[DFT-r2SCAN] layered double perovskite La2CuSnO6 (remark: without LO-TO splitting): maximum zone-center phonon frequency (no LO-TO splitting) = 700 cm⁻¹
[PET-OMAD-S (machine-learned potential)] Pb2Cd3SnS6 (space group #156) (remark: without LO-TO splitting): maximum zone-center phonon frequency (no LO-TO splitting) = 244 cm⁻¹
[HSE12s] SrCd2Bi2 (space group #164) (remark: without LO-TO splitting): maximum zone-center phonon frequency (no LO-TO splitting) = 122 cm⁻¹
[DFT-r2SCAN] CuAsSe (space group #60) (remark: without LO-TO splitting): maximum zone-center phonon frequency (no LO-TO splitting) = 275 cm⁻¹